{"formula": "CuZnSnO4", "sg": "Imma", "xc": "HSE06", "calculated smallest direct gap [eV]": 2.95, "calculated band gap including spin-orbit coupling [eV]": 2.95}
{"formula": "(01-15) Cs3AgI2 surface", "sg": "P-3m1", "xc": "r²SCAN", "WF [eV]": 2.03}
{"formula": "RbNbI2Cl4", "sg": "P-1", "xc": "PET-OMAD-S (machine-learned potential)", "formation energy [eV per atom]": -1.29}
{"formula": "Ca2HfNb4O9", "sg": "P4/mmm", "xc": "r²SCAN", "net magnetization [Bohr magnetons per atom]": 0.00}